Computed values

| Formula | Symmetry | Method | Field gradient Vzz (F) [×10²¹ V/m²] | Field gradient's asymmetry (F) |
|---|---|---|---|---|
| GaRhF6 | R-3 | r2SCAN meta-GGA | 17.6 | 0.36 |